* ScLaH2ClI3 (space group P3m1, No. 156): HSE06+D3 unit cell volume 409.2 Å³, number of formula units Z 2
* Sc6GaAl (space group P-6m2): r2SCAN unit cell volume 171.3 Å³, number of atoms in the cell 8, volume per atom 21.41 Å³